First-principles data

We ran r2SCAN+rVV10 and r2SCAN on Ba(OH)2·H2O (space group Pmc2_1, #26) and found that its Fröhlich α (electrons) is 2.96, its electron-polaron binding energy E_b is 158 meV, its polaronic electron mass is 0.94 m_0 and its average LO phonon energy is 51 meV. We ran r²SCAN on MgGeAs2 (space group I-42d) and found that its Fröhlich α (electrons) is 0.110, its electron-polaron binding energy E_b is 4.1 meV, its polaronic electron mass is 0.11 m_0, its Fröhlich electron-phonon coupling parameter for holes is 0.181, its h⁺ polaron binding energy is 6.8 meV and its average LO phonon energy is 37 meV. We ran r²SCAN on chalcopyrite AlCuSe2 and found that its Fröhlich α (electrons) is 0.223, its electron-polaron binding energy E_b is 9.2 meV, its polaronic electron mass is 0.16 m_0, its Fröhlich electron-phonon coupling parameter for holes is 0.490, its h⁺ polaron binding energy is 20 meV and its average LO phonon energy is 41 meV. We ran r²SCAN on NaClO4·H2O (space group C2/c) and found that its Fröhlich α (electrons) is 4.24, its electron-polaron binding energy E_b is 189 meV, its polaronic electron mass is 1.6 m_0, its Fröhlich electron-phonon coupling parameter for holes is 18.1 and its average LO phonon energy is 42 meV. We ran r²SCAN on TiBaN2 (space group P4/nmm, #129) and found that its Fröhlich α (electrons) is 1.11, its electron-polaron binding energy E_b is 62 meV, its polaronic electron mass is 0.46 m_0, its Fröhlich electron-phonon coupling parameter for holes is 2.14, its h⁺ polaron binding energy is 122 meV and its polaron mass for holes is 2.3 m_0. We ran r²SCAN on Ga5O8H (space group P6_3mc, #186) and found that its Fröhlich α (electrons) is 1.25, its electron-polaron binding energy E_b is 98 meV, its polaronic electron mass is 0.35 m_0, its Fröhlich electron-phonon coupling parameter for holes is 4.41, its h⁺ polaron binding energy is 367 meV and its polaron mass for holes is 18 m_0. We ran r2SCAN+rVV10 and r2SCAN on KLiTe (space group P4/nmm) and found that its Fröhlich α (electrons) is 1.38, its electron-polaron binding energy E_b is 35 meV, its polaronic electron mass is 0.34 m_0 and its average LO phonon energy is 25 meV. When AlInMgF6 (space group P312, #149) is calculated with r²SCAN, the Fröhlich α (electrons) is 7.69, the Fröhlich electron-phonon coupling parameter for holes is 9.94 and the average LO phonon energy is 30 meV. When CaAlSiO5H (space group P2_12_12_1, #19) is calculated with r²SCAN, the Fröhlich α (electrons) is 1.86, the electron-polaron binding energy E_b is 168 meV, the polaronic electron mass is 0.62 m_0, the Fröhlich electron-phonon coupling parameter for holes is 5.98 and the average LO phonon energy is 88 meV. When alpha-Ga4GeO8 is calculated with r²SCAN, the Fröhlich α (electrons) is 1.29, the electron-polaron binding energy E_b is 100 meV, the polaronic electron mass is 0.36 m_0, the Fröhlich electron-phonon coupling parameter for holes is 5.66 and the average LO phonon energy is 76 meV. When PdS2O8 (space group C2/m, #12) is calculated with r2SCAN+rVV10 and r2SCAN, the Fröhlich α (electrons) is 2.10, the electron-polaron binding energy E_b is 162 meV, the polaronic electron mass is 5.1 m_0 and the average LO phonon energy is 77 meV. We ran r²SCAN on Mo2YCsO8 (space group P2/c, #13) and found that its Fröhlich α (electrons) is 7.17, its Fröhlich electron-phonon coupling parameter for holes is 7.59 and its average LO phonon energy is 40 meV.